We ran PET-OMat-S (machine-learned potential) on the (11-20) surface plane of Ag2Cu3Pt in R3m (5.4-Å-thick slab) and found that its surface energy is 1.29 J/m^2.

When the (111) surface plane of Cu2GeHgSe2Te2 in C2 is calculated with r²SCAN+rVV10, the surface energy is 0.50 J/m^2.

When the (001) surface plane of As3Ni5Sr in Cmcm (non-spin-polarized) is calculated with DFT-r2SCAN, the surface energy is 1.29 J/m^2.

When the (12-32) surface plane of Al6O18Sr7Zr in R-3 is calculated with DFT-r2SCAN, the surface energy is 1.29 J/m^2.

We ran MS1 on the (11-20) surface plane of GaHPRb in P3m1 (5.9-Å-thick slab) (remark: doubtful: it includes the strain energy of another functional's geometry) and found that its surface energy is 0.37 J/m^2.

When the (0001) surface of Ti4HgCdZn2B7 in P-3m1 is calculated with DFT-r2SCAN, the surface energy is 0.18 J/m^2.

We ran r²SCAN+rVV10 on the (102) surface plane of K2Se3Te in P2_1/c and found that its surface energy is 0.23 J/m^2.

When the (10-11) surface plane of AgSn3Zr5 in P6_3/mcm is calculated with DFT-r2SCAN, the surface energy is 1.55 J/m^2.

We ran DFT-r2SCAN on the (001) surface of Li2La2Si3 in Cmcm and found that its surface energy is 1.01 J/m^2.

We ran DFT-r2SCAN on the (310) surface plane of brownmillerite Al2Ca2O5 (remark: may be polar) and found that its surface energy is 1.64 J/m^2.

We ran DFT-r2SCAN on the (0001) surface plane of CuSiY in P6_3/mmc (terminated by a half layer of Y over CuSi) and found that its surface energy is 1.72 J/m^2.

When the (110) surface plane of PdRuTi4 in P4/mmm (4.3-Å-thick slab) is calculated with DFT-r2SCAN, the surface energy is 2.14 J/m^2.